| Formula | Space group | Method | Result |
|---|---|---|---|
| Sc2ZrO | P63/mmc | r2SCAN | magnetic moment 0.00 μB/formula unit |
| Zr4MoGe3 | I4/mcm | r2SCAN | net moment 0.00 μB/formula unit |